First-principles data

Sc4CON2 (I4/mmm, No. 139) was studied in r2SCAN, where its ε_2 at 3 eV excluding the intraband (Drude) term equals 7.1 and its ε_2 at 5 eV excluding the intraband (Drude) term equals 6.7.
Within r2SCAN, ScAgAu4 (C2/m) is found to have an ε_2 at 3 eV excluding the intraband (Drude) term of 13 and an ε_2 at 5 eV excluding the intraband (Drude) term of 6.9.